Simulation summary

Cd2MgTl3F9 in P-3m1
functional: HSE06 hybrid DFT
calculated E_g (direct): 5.28 eV
bandgap calculated with spin–orbit coupling (SOC): 5.07 eV
calculated direct gap E_g,dir with spin-orbit coupling included: 5.12 eV

Au2SrS2 in I4_1/amd, Li dopant on a Sr site, at the allowed chemical potentials that minimize its formation energy
functional: r²SCAN+rVV10 with HSE06 band edges
formation energy at the VBM for charge state 0: 1.48 eV
formation energy at the VBM for charge state -1: 1.53 eV

YbIn3, (111) film, about 8 Å thick, with Pb for the outermost In
functional: LDA+SOC
remark: doubtful
electron work function: 4.0 eV

Ga8In2Cu in P4/mmm
functional: r2SCAN meta-GGA
reflectance at 450 nm: 85 %
reflectance at 550 nm: 84 %
reflectance at 633 nm: 86 %
reflectance at 650 nm: 86 %

W3V3B4 in Amm2
functional: r2SCAN meta-GGA
ΔH_f: -0.6 eV per atom

Al11O15N in P1, H at an interstitial site
functional: r²SCAN with HSE06 band edges
remark: further charges may be stable
transition level (+1/-1) above E_v: 4.25 eV
transition level (+1/-1) below E_c: 1.71 eV

BiBa3N in P6_3/mmc
functional: phonons at Γ and the response to a field (r²SCAN+rVV10)
static relative permittivity supplied to AMSET: 32.0
polar phonon effective energy ħω_eff: 21 meV

HgCu2SiSe2Te2 in Fmm2
functional: r2SCAN meta-GGA
mean atomic volume: 25 Å3/atom

Sn2Cu4Sr in I4/mcm, (001) biaxial strain, ε_∥ = +2.4%, ε_⊥ = 0
functional: HSE12s
DOS within ~0.4 eV of E_F: 0.259 states/eV per atom
average in-plane stress (tensile positive): 3.454 GPa

VTiCSi in P-3m1, -2.4% uniaxial deformation along [0001]
functional: PET-OMAD-S (machine-learned potential)
mean atomic volume: 12 Å3/atom

fluorite-type strontium chloride
functional: r²SCAN+rVV10, Reuss's bound at 300 K
compression modulus: 37 GPa
measured: bulk modulus 33.5 GPa (fluorite, 300 K, adiabatic, from single-crystal constants, pulse ultrasonic elastic constants)

tetragonal scheelite lutetium niobate, W dopant on a Nb site
functional: r²SCAN with HSE06 band edges
remark: further charges may be stable
unpaired-spin count for q = +1: 0.00
unpaired-spin count for q = 0: 1

Fr2TlF3 in Cmcm
functional: r²SCAN shifted to the HSE06 gap
a-axis refractive index at 589 nm: 1.76
refractive index at 589 nm for light polarized along b: 1.80
refractive index along the c axis at 589 nm: 1.82

(001)-oriented C54 titanium disilicide surface in Fddd
functional: r2SCAN meta-GGA
surface energy per unit area: 2.0 J/m^2

TaLu3O7 in C222_1, holes in the valence band
functional: r²SCAN + spin-orbit coupling
300 K Seebeck coefficient when doped to 1e+18 carriers per cubic centimeter: 611 μV/K
300 K Seebeck coefficient when doped to 1e+19 carriers per cubic centimeter: 414 μV/K
300 K Seebeck coefficient when doped to 1e+20 carriers per cubic centimeter: 229 μV/K
300 K Seebeck coefficient when doped to 1e+21 carriers per cubic centimeter: 107 μV/K

SnZnAgRu in F-43m
functional: r2SCAN meta-GGA
remark: doubtful: differences from other cells or methods may come from unequal k-meshes, smearings or other settings
lowest optical-branch frequency at the BZ center (negative for an imaginary mode): 108.8 1/cm